1. hexagonal NbCuZn in #187: vdW-DF3-opt1 unit cell volume (3 atoms) 42.42 Å³
2. tetragonal Ce₂IrRh₅B₂ in #139: DFT (PBEsol) unit cell volume 293.3 Å³, number of atoms in the cell 20, volume per atom 14.66 Å³
3. orthorhombic W₂Nb in #65: DFT (r2SCAN) unit cell volume 197.9 Å³, number of atoms in the cell 12
4. hexagonal NbCo₃B₂ in #191: HSE12s unit cell volume (6 atoms) 56.76 Å³
5. CaF2-type cobalt disilicide: optB88-vdW unit cell volume (12 atoms) 155.1 Å³
6. hexagonal TaRu₇ in #187: DFT (PBEsol) unit cell volume 110.6 Å³, number of atoms in the cell 8
7. hexagonal iron monogermanide: BLYP unit cell volume (Z = 3) 91.38 Å³, volume per atom 15.23 Å³
8. hexagonal Sc₃NiRh₂Ga₃ in #189: DFT (r2SCAN) unit cell volume 145.6 Å³, number of atoms in the cell 9, volume per atom 16.18 Å³
9. trigonal AuCu₂Cl₃ in #156: DFT (LDA) unit cell volume (Z = 2) 224.6 Å³, volume per atom 18.72 Å³
10. monoclinic Be₂GeON₂ in #5: DFT (r2SCAN) unit cell volume (Z = 8) 408.5 Å³, volume per atom 8.510 Å³
11. monoclinic Ag₂Au₂As₃PO₈ in #6: r²SCAN+D3(BJ) unit cell volume 239.3 Å³, number of atoms in the cell 16
12. monoclinic In₂AsN in #8: PET-OMAD-S (machine-learned potential) unit cell volume (24 atoms) 501.9 Å³, volume per atom 20.91 Å³
13. rhombohedral TiTaC₂ in #166: DFT (r2SCAN) unit cell volume (hexagonal axes, Z = 3) 127.7 Å³
14. tetragonal Ti₄FeRh₃ in #123: DFT (r2SCAN) unit cell volume 114.9 Å³, number of atoms in the cell 8
15. monoclinic ZnBe₄O₅ in #4: DFT (r2SCAN) unit cell volume 154.2 Å³, number of atoms in the cell 20, volume per atom 7.710 Å³
16. monoclinic TaSi₅C₃Ge₃ in #8: SevenNet-0 (machine-learned potential) unit cell volume 364.4 Å³, number of formula units Z 2
17. N2O3 in P21/m: r²SCAN+D4 unit cell volume (10 atoms) 145.9 Å³
18. trigonal InGa₂Bi₃ in #156: optB88-vdW unit cell volume 216.8 Å³, number of formula units Z 1, volume per atom 36.13 Å³
19. SrRh2SiGe in P4/nmm: DFT (r2SCAN) unit cell volume (Z = 2) 180.7 Å³, volume per atom 18.07 Å³
20. orthorhombic MgCdSn₂O₄ in #25: rev-vdW-DF2 unit cell volume 137.5 Å³, number of formula units Z 1, volume per atom 17.19 Å³
21. cubic La₃BiO₆ in #199: DFT (r2SCAN) unit cell volume (80 atoms) 1454 Å³
22. LiSe2NbO7 in Cmcm: vdW-DF-cx unit cell volume 582.7 Å³, number of formula units Z 4
23. trigonal Y₂CuGa₃ in #156: DFT (r2SCAN) unit cell volume (6 atoms) 118.5 Å³
24. LiF (lithium fluoride): DFT (PBE) unit cell volume (Z = 4) 66.89 Å³
25. Mn2CuGaN in P4/mmm: DFT (r2SCAN) (remark: not the ground state) unit cell volume (5 atoms) 62.06 Å³
26. trigonal SrHgNpI₆ in #149: r²SCAN+rVV10 unit cell volume 416.5 Å³, number of formula units Z 1
27. tetragonal Zr₃Fe₂Cu in #123: MACE-MPA-0 (machine-learned potential) unit cell volume 99.42 Å³, number of formula units Z 1
28. MgBeVN3 in Cc: DFT (r2SCAN) unit cell volume 247.2 Å³, number of formula units Z 4
29. marcasite-type ruthenium diarsenide: DFT (PBE) unit cell volume 103.0 Å³, number of formula units Z 2, volume per atom 17.17 Å³
30. Ba3In2Sn2 in Immm: DFT (r2SCAN) unit cell volume (Z = 2) 538.6 Å³
31. fluorite-type AuIn₂: PBEsol+D3(BJ) unit cell volume 268.3 Å³, number of atoms in the cell 12
32. trigonal ordered In₀.₅Al₀.₅N in #156: PET-MAD-S 1.6 (machine-learned potential) unit cell volume 103.3 Å³, number of atoms in the cell 8, volume per atom 12.92 Å³